Simulation summary

Calculations on Mg2Ni3Ga2 [R-3m] with r2SCAN yield an unscreened free-carrier plasma energy ħω_p of 5.15 eV, a smallest eigenvalue of the unscreened plasma frequency tensor of 4.95 eV, a lowest-energy plasmon of 14.72 eV, a −ε1/ε2 at 633 nm of 0.56, a total solar absorptance of an opaque surface of 38 % and a daylight transmittance of a 10 nm film of 38 %. With r2SCAN, we obtain for tetragonal Zr6MoPd [I4/mmm] an elastic modulus c11 of 167 GPa, an elastic modulus c12 of 96.1 GPa, an elastic modulus c13 of 84.9 GPa, an elastic modulus c33 of 143 GPa, an elastic modulus c44 of 43.4 GPa and an elastic modulus c66 of 56.1 GPa. With r2SCAN, we obtain for Hf6Fe16Si7 [Fm-3m] a n(Hf 5d) per atom summed over filled states of 3.2, a normalized first moment of the occupied Hf 5d projected density of states about EF of -2.23 eV, a n(Fe 3d) per atom summed over filled states of 6.8, a normalized first moment of the occupied Fe 3d projected density of states about EF of -2.60 eV, a n(Si 3p) per atom summed over filled states of 3.2 and a normalized first moment of the occupied Si 3p projected density of states about EF of -4.20 eV. Calculations on C16H18N4Na2O12V2 [P-1] with r2SCAN+rVV10 yield an electric field gradient Vzz at Na of 1.30 ×10²¹ V/m², an EFG asymmetry parameter η at the Na site of 0.57, an unsigned quadrupole coupling constant (QCC) of Na of 3.27 MHz, a highest nuclear quadrupole resonance frequency of sodium of 1.72 MHz, an electric field gradient Vzz at V of 4.30 ×10²¹ V/m² and an EFG asymmetry parameter η at the V site of 0.94. With r2SCAN, we obtain for ScHfRhPt [F-43m] a mean Sc Bader volume of 10.0 Å³, a mean Hf Bader volume of 13.3 Å³, a mean Rh Bader volume of 21.9 Å³ and a mean Pt Bader volume of 24.7 Å³. Calculations on tetragonal Dy2O2Te [I4/mmm] with r2SCAN + spin-orbit coupling yield an a-axis electrical conductivity per relaxation time σ/τ of the undoped material at 900 K of 0.0070 ×10¹⁸ per Ω m s and an intrinsic σ/τ along c at 900 K of 0.00030 ×10¹⁸ per Ω m s. Calculations on Al2(SeO3)3 [P63/m] with r2SCAN yield a shear modulus of 26.8 GPa, a Young modulus of 66.6 GPa, a Poisson ratio of 0.24, a ρ of 3.90 g/cm³, a bulk modulus of 39.8 GPa and an elastic anisotropy index Aᵁ of 2.4. With r2SCAN+rVV10, we obtain for hexagonal SnTaTe2 [P6_3/mmc] an interband contribution to ε2 at 0.5 eV of 48, an interband contribution to ε2 at 0.75 eV of 21, an interband contribution to ε2 at 1 eV of 13, an interband contribution to ε2 at 1.25 eV of 8.5, an interband contribution to ε2 at 1.5 eV of 10 and an interband contribution to ε2 at 2 eV of 14. Calculations on the tetragonal CsSbClF3 (112) surface [I-42m] (outermost layer half a layer of Cl, subsurface Cs, from the bulk band edges) with HSE06 yield a surface electron affinity χ of 1.66 eV. Calculations on trigonal La3BiTe2 [P-3m1] with r2SCAN yield an average volume per atom of 35.1 Å^3/atom. Calculations on Fm-3m Ca(110) on Pmc21 AlGaN2(100) [wurtzite (11-20)] with r2SCAN+rVV10 (remark: this method failed a lab check: work of separation) yield a W_sep of 2.00 J m-2. Calculations on Al-site Be in 2H delafossite AgAlO2 with r2SCAN with HSE06 band edges (remark: further charges may be stable) yield an acceptor ionization energy (0/-) of 0.56 eV and an E_CBM - E(0/-) of 2.29 eV. Calculations on electron transport in orthorhombic PdPtS2 [Pmmm] with r2SCAN + spin-orbit coupling (remark: The undoped crystal's own electrons and holes change the coefficient by 10 μV/K or more up to 10¹⁹ per cm³ at 300 K, up to 10²⁰ at 600 K and up to 10²⁰ at 900 K, and the second set's often at heavier doping and lower temperature too. Those values, of which some even have their sign reversed, hang on the gap, and on giving electrons and holes the same relaxation time. r2SCAN usually makes a gap too narrow. HSE06 gives these bands a gap of 0.96 eV) yield a peak τ-scaled power factor σS²/τ at 300 K under the constraint abs(S) ≥ 100 μV K⁻¹ of 6.6 ×10¹⁰ W/(m K² s). With r2SCAN, we obtain for tetragonal Au2PdSn [P4/mmm] a wavelength of the dip in reflectivity of 510 nm and a minimum reflectance of the dip of 44 %. With PET-OMAD-S (machine-learned potential), we obtain for MgPb3Sn2Te6 [C2/m] a min. optical phonon freq. at Γ (imag. as negative) of 28.25 cm^-1. Calculations on Er2Sn2O7 pyrochlore (temperature: 300 K) with r2SCAN yield a κL of 3.0 W m-1 K-1, a lattice thermal conductivity κ_pure of isotopically pure material of 3.0 W m-1 K-1, a κ_lat (grain size 100 nm) of 2.1 W m-1 K-1, a thermal diffusivity due to phonons of 1.2 mm²/s, an isochoric volumetric heat capacity of 2.57 MJ/(m³ K) and a heat-capacity-weighted anharmonic phonon linewidth as a percentage of frequency of 4.6. Calculations on the (10-10) surface of Ge3Te2Se [P3m1] (ending in half a plane of GeSe over GeTe, from the bulk band edges) with HSE06 yield a surface electron affinity χ of 3.99 eV. Calculations on cubic ScTc2 [Fd-3m] with r2SCAN yield a B0 of 200 GPa. Calculations on monoclinic LaGaGe [Cc] with r2SCAN yield a n(Ga 4p) per atom summed over filled states of 2.1, a normalized first moment of the occupied Ga 4p projected density of states about EF of -3.27 eV, a n(Ge 4s) per atom summed over filled states of 1.2, a normalized first moment of the occupied Ge 4s projected density of states about EF of -9.17 eV, a n(Ge 4p) per atom summed over filled states of 2.8 and a normalized first moment of the occupied Ge 4p projected density of states about EF of -3.14 eV. Calculations on itsiite (Ba2CaSi4B2O14) with r2SCAN yield an elastic modulus c11 of 172 GPa, an elastic modulus c12 of 78.4 GPa, an elastic modulus c13 of 52.8 GPa, an elastic modulus c33 of 144 GPa, an elastic modulus c44 of 44.7 GPa and an elastic modulus c66 of 47.7 GPa. Calculations on triclinic C15H10ClFO3S [P-1] with r2SCAN+rVV10 yield an electric field gradient Vzz at S of 1.38 ×10²¹ V/m², an EFG asymmetry parameter η at the S site of 0.43, an unsigned quadrupole coupling constant (QCC) of S of 2.31 MHz, a highest nuclear quadrupole resonance frequency of sulfur of 1.19 MHz, an electric field gradient Vzz at Cl of 35.1 ×10²¹ V/m² and an EFG asymmetry parameter η at the Cl site of 0.10. With r2SCAN, we obtain for orthorhombic TaMn12 [Fmm2] a net magnetization of 0.19 μB per atom. Calculations on monoclinic Na3Ce2PuS6 [C2/m] with r2SCAN shifted to the HSE06 gap yield a refractive index (589 nm, nearly ⊥ ab plane) of 2.03, a refractive index along the b axis at 589 nm of 2.19 and a RI at 589 nm (vibration direction 3° from a) of 2.23. With r2SCAN+rVV10, we obtain for Fm-3m CeO2(111) on C2/c LaNbO4(22-1) a W_sep of 2.06 J m-2, a shortest distance across the interface of 1.92 angstrom and an interface dipole (ID) of -0.74 eV. Calculations on tetragonal BaMgCoGa2 [P4/mmm] with PBEsol yield a D(E) averaged from about 0.4 eV below to about 0.4 eV above EF of 0.513 states/eV per atom, a Hill shear modulus of 44.36 GPa, a Young's modulus E in the Hill approximation of 108.3 GPa, a single-crystal elastic constant C11 of 174.2 GPa, a single-crystal elastic constant C12 of 17.01 GPa and a single-crystal elastic constant C13 of 13.03 GPa. With r2SCAN, we obtain for monoclinic CuAuO2 [C2/m] a Cu 3d PDOS at EF (states/eV/Cu atom) of 0.60, an Au 5d PDOS at EF (states/eV/Au atom) of 0.27 and an O 2p PDOS at EF (states/eV/O atom) of 0.42. Calculations on Zn4GaAl5 [C2/m] with r2SCAN yield a Re(ε) at 633 nm of -49 and an imaginary dielectric function ε2(633 nm) of 18. With PBEsol, we obtain for LiNbO3-type ZnGeO3 [R3c] (+1% uniaxial strain along [11-20]) an average volume per atom of 9.6 Å^3/atom. With HSE06, we obtain for triclinic C12H13CuNO3 [P-1] a calculated min. direct gap of 2.99 eV. With r2SCAN, we obtain for the (101) surface of T′-Nd2CuO4 [I4/mmm] (ending in O over Nd, from the bulk band edges) (remark: 4f levels left out) a surface ionisation energy of 4.85 eV. Calculations on monoclinic Al3BS6 [P2_1/c] with time-dependent r2SCAN yield a main EELS peak energy (TDDFT) of 18.8 eV. With r2SCAN, we obtain for Pd2Al [I4/mmm] a min. optical phonon freq. at Γ (imag. as negative) of 115.1 cm^-1, a 300 K lattice-scattering resistivity in the basal plane of 5.185 μΩ cm, a phonon-limited resistivity along the c axis at 300 K of 5.147 μΩ cm, a dimensionless electron–phonon coupling λel-ph of 0.210 and an electron mean free path at 300 K of 20.43 nm.